{"formula": "Au1 Pt1 Ti1", "sg": "P4/nmm, tetragonal", "xc": "r²SCAN", "3d orbital population per Ti atom (occupied states)": 2.8, "centroid of the occupied Ti 3d PDOS (EF = 0) [eV]": -2.56, "5d orbital population per Pt atom (occupied states)": 8.9, "centroid of the occupied Pt 5d PDOS (EF = 0) [eV]": -3.68, "5d orbital population per Au atom (occupied states)": 9.6, "centroid of the occupied Au 5d PDOS (EF = 0) [eV]": -5.04}
{"formula": "Li1 S2 Sb1", "sg": "C2/c, monoclinic", "case": "valence-band holes", "xc": "r²SCAN + SOC", "remark": "The undoped crystal's own electrons and holes change the coefficient by 10 μV/K or more up to 10¹⁸ per cm³ at 600 K and up to 10¹⁹ at 900 K, and the second set's often at heavier doping and lower temperature too. Those values hang on the gap, and on giving electrons and holes the same relaxation time. r2SCAN usually makes a gap too narrow. HSE06 gives these bands a gap of 0.92 eV", "thermoelectric power (TEP) at 300 K with doping of 1e+18 per cubic centimetre [μV/K]": 342, "thermoelectric power (TEP) at 300 K with doping of 1e+19 per cubic centimetre [μV/K]": 160, "thermoelectric power (TEP) at 300 K with doping of 1e+20 per cubic centimetre [μV/K]": 49}
{"formula": "Au1 La1 Pd1 Zn1", "sg": "R3m, rhombohedral", "xc": "SevenNet-l3i5 (machine-learned potential)", "C44 [GPa]": 22.00, "νH": 0.387, "speed of sound (longitudinal, polycrystalline) [km/s]": 3.359, "S-wave velocity of the polycrystalline material [km/s]": 1.442, "Debye temperature ΘD from the average sound velocity [K]": 173.7}
{"formula": "Ag1 Ba2 Cu1", "sg": "R3m, rhombohedral", "xc": "r²SCAN+rVV10", "11 component of the elastic stiffness tensor in Voigt notation [GPa]": 40.9, "12 component of the elastic stiffness tensor in Voigt notation [GPa]": 17.4, "13 component of the elastic stiffness tensor in Voigt notation [GPa]": 8.8, "33 component of the elastic stiffness tensor in Voigt notation [GPa]": 23.8, "44 component of the elastic stiffness tensor in Voigt notation [GPa]": 4.3, "14 component of the elastic stiffness tensor in Voigt notation [GPa]": 1.8}
{"formula": "La1 Mg1 O6 Sr1 Ta1", "sg": "Pc, monoclinic", "xc": "r²SCAN", "44 component of the elastic stiffness tensor in Voigt notation [GPa]": 99.2, "55 component of the elastic stiffness tensor in Voigt notation [GPa]": 94.1, "66 component of the elastic stiffness tensor in Voigt notation [GPa]": 71.6, "15 component of the elastic stiffness tensor in Voigt notation [GPa]": 2.5, "25 component of the elastic stiffness tensor in Voigt notation [GPa]": 0.2, "35 component of the elastic stiffness tensor in Voigt notation [GPa]": -0.7}
{"formula": "SeS (selenium monosulfide)", "sg": "P3₂21, trigonal", "xc": "r²SCAN", "average volume per atom [Å³ per atom]": 28.4}
{"formula": "Cs₂(C₆HO₄Cl₂)₂(C₆H₂O₄Cl₂)·6H₂O", "sg": "P1̄, triclinic", "xc": "r²SCAN+rVV10", "11 component of the elastic stiffness tensor in Voigt notation [GPa]": 47.7, "12 component of the elastic stiffness tensor in Voigt notation [GPa]": 15.3, "13 component of the elastic stiffness tensor in Voigt notation [GPa]": 12.2, "22 component of the elastic stiffness tensor in Voigt notation [GPa]": 55.9, "23 component of the elastic stiffness tensor in Voigt notation [GPa]": 10.6, "33 component of the elastic stiffness tensor in Voigt notation [GPa]": 27.8}
{"formula": "Ba2 Cu1 O8 Pt1 Y2", "sg": "Pnma, orthorhombic", "xc": "r²SCAN", "44 component of the elastic stiffness tensor in Voigt notation [GPa]": 64.4, "55 component of the elastic stiffness tensor in Voigt notation [GPa]": 68.3, "66 component of the elastic stiffness tensor in Voigt notation [GPa]": 58.8}
{"formula": "CaLaAl3O7", "sg": "P21", "xc": "HSE06", "average volume per atom [Å³ per atom]": 13.1}
{"formula": "Fe1 Sb2 Ti5", "sg": "I4/mcm, tetragonal", "xc": "r²SCAN", "remark": "metallic, and in good metals electrons carry most of the heat", "Pugh's ductility index (B/G)": 2.03, "longitudinal sound velocity vL [km/s]": 5.62, "transverse sound velocity [km/s]": 3.06, "mean sound speed [km/s]": 3.41, "Debye characteristic temperature [K]": 392, "minimum lattice thermal conductivity [W/m-K]": 0.97}
{"formula": "(011) Ag1 Dy1 Se2 surface", "sg": "P2₁2₁2₁, orthorhombic", "case": "Ag-terminated, with Se beneath", "xc": "r²SCAN", "remark": "4f levels left out", "energy separation of unfilled surface states below the conduction-band bottom [eV]": 0.17, "mean tensile surface stress (τ11 + τ22)/2 [N/m]": -0.3}
{"formula": "N1 S3 Ti3", "sg": "P2₁/m, monoclinic", "xc": "r²SCAN", "imaginary part of the dielectric constant due to interband transitions at 0.5 eV": 21, "imaginary part of the dielectric constant due to interband transitions at 0.75 eV": 16, "imaginary part of the dielectric constant due to interband transitions at 1 eV": 17, "imaginary part of the dielectric constant due to interband transitions at 1.25 eV": 24, "imaginary part of the dielectric constant due to interband transitions at 1.5 eV": 18, "imaginary part of the dielectric constant due to interband transitions at 2 eV": 13}
{"formula": "Bi2 Fe1 Hf2 Pt1", "sg": "I4̄2d, tetragonal", "xc": "r²SCAN", "pressure coefficient of the band gap dE_g/dP [meV/GPa]": 55.4, "calculated dE_g/d ln V [eV]": -7.49, "calculated dE_g^dir/d ln V [eV]": -7.99, "bulk modulus B [GPa]": 135}
{"formula": "ordered Ga₀.₆Al₀.₄N", "sg": "C2, monoclinic", "xc": "r²SCAN", "enthalpy of formation [eV atom⁻¹]": -1.03}
{"formula": "Mg1 Ni2 O3", "sg": "C2/c, monoclinic", "xc": "HSE06", "remark": "not the ground state", "crystal density [g/cc]": 5.706, "average nearest-neighbor distance [Å]": 2.089, "a [Å]": 5.123, "unit-cell parameter b [Å]": 8.894, "c-axis lattice parameter [Å]": 5.140, "conventional unit cell angle β [deg]": 109.4}
{"formula": "B2 Fe1 W2", "sg": "P4/mbm, tetragonal", "case": "uniaxial ε_[001] = +1.5%, ε⊥ = 0", "xc": "TPSS", "total magnetic moment per atom [μB/atom]": 0.36}
{"formula": "GeSe₂ (germanium diselenide)", "sg": "C2/m, monoclinic", "case": "Bi_{Se}, 1 of 24 replaced", "xc": "HSE06+D3(BJ)", "remark": "doubtful: it relaxed to a cell whose proportions differ from the given one's by over 8%", "substitutional energy [eV]": 1.75}
{"formula": "Ti2Pt8Si", "sg": "Immm", "xc": "r²SCAN", "electric field gradient Vzz at Ti [×10²¹ V/m²]": -1.93, "EFG asymmetry (Ti)": 0.60, "absolute value of eQV_zz/h at the titanium nucleus [MHz]": 11.5, "highest zero-field quadrupole resonance frequency of the Ti nuclei [MHz]": 2.38, "electric field gradient Vzz at Si [×10²¹ V/m²]": 4.82, "EFG asymmetry (Si)": 0.47}
{"formula": "Br6 Cr1 In1 Rb1", "sg": "P312, trigonal", "xc": "r²SCAN+U+rVV10", "average volume per atom [Å³ per atom]": 34.7}
{"formula": "Si₀.₈₃Sr₀.₁₇O₀.₄₅₂N₀.₉₁₈ glass", "xc": "r²SCAN+rVV10", "remark": "a learned potential made the glass", "Cahill-Watson-Pohl minimum thermal conductivity at T = 300 K [W/m-K]": 1.3, "glass-limit thermal conductivity from Cahill's formula for T ≫ ΘD [W/m-K]": 1.6, "longitudinal acoustic (LA) sound velocity vLA [km/s]": 7.35, "transverse speed of sound [km/s]": 4.20}
{"formula": "Bi2 Sb1 Te3 Y6", "sg": "C2/m, monoclinic", "xc": "r²SCAN+rVV10", "4d orbital population per Y atom (occupied states)": 2.1, "6s orbital population per Bi atom (occupied states)": 1.6, "centroid of the occupied Bi 6s PDOS (EF = 0) [eV]": -11.58, "6p orbital population per Bi atom (occupied states)": 3.9, "centroid of the occupied Bi 6p PDOS (EF = 0) [eV]": -2.97, "5s orbital population per Sb atom (occupied states)": 1.5}
{"formula": "Y(HSO4)3·H2O", "sg": "P-1", "xc": "r²SCAN", "distance to the convex hull [meV/atom]": 0.0, "E_coh per atom [eV atom⁻¹]": 4.43, "crystal density [g/cc]": 2.68}
{"formula": "TeS₂ (tellurium disulfide)", "sg": "P3̄m1, trigonal", "xc": "rev-vdW-DF2", "crystal density [g/cc]": 4.36}
{"formula": "(111) Co3 Mn1 surface", "sg": "Fm3̄m, cubic", "xc": "r²SCAN", "E_surf [J/m²]": 2.38}
{"formula": "Mn2VGe", "sg": "Fm-3m", "xc": "r²SCAN", "small-sphere absorption in water over the 400–700 nm range [μm²/μm³]": 10, "small-sphere absorption in water over the 700–1350 nm range [μm²/μm³]": 2.7}
{"formula": "Ca2 O6 Pb1 Zr1", "sg": "P2₁/c, monoclinic", "xc": "r²SCAN", "average volume per atom [Å³ per atom]": 13.3}
{"formula": "amorphous Ge16Ag12Te72", "xc": "r²SCAN+rVV10", "remark": "a learned potential made the glass", "mass per unit volume [g/cc]": 6.019, "modulus of elasticity [GPa]": 26.894, "average atomic coordination": 3.160, "mean nearest-neighbour bond distance [Å]": 2.793, "formation energy relative to the pure elements [eV atom⁻¹]": 0.062}
{"formula": "Y3Al2Ge4", "sg": "P-1", "xc": "r²SCAN", "small-sphere absorption in water over the 400–700 nm range [μm²/μm³]": 12, "small-sphere absorption in water over the 700–1350 nm range [μm²/μm³]": 4.3}
{"formula": "Si1 Sn5", "sg": "P2/m, monoclinic", "xc": "r²SCAN", "crystal density [g/cc]": 5.27, "energy above the lowest-energy combination of other phases [meV/atom]": 57, "E_coh per atom [eV atom⁻¹]": 3.44, "total DOS at the Fermi energy [per eV per atom]": 0.04}
{"formula": "Cd1 S2 Sn1", "sg": "R3̄m, rhombohedral", "xc": "r²SCAN", "softest optical mode frequency at q = 0 (negative if unstable) [1/cm]": 41.21}
{"formula": "LaPTe", "sg": "P21/m", "xc": "r²SCAN+rVV10", "La-5d N(EF) per eV per La atom": 0.10, "La-4f N(EF) per eV per La atom": 0.054, "P-3p N(EF) per eV per P atom": 0.24, "Te-5s N(EF) per eV per Te atom": 0.004, "Te-5p N(EF) per eV per Te atom": 0.34}
{"formula": "tetragonal zinc germanium phosphide (101) on top of tetragonal zinc germanium arsenide (101), coincidence cell 2", "xc": "HSE06", "remark": "not checked against measurements", "Ev(film) - Ev(substrate) [eV]": -0.53, "Ec(film) - Ec(substrate) [eV]": 0.29}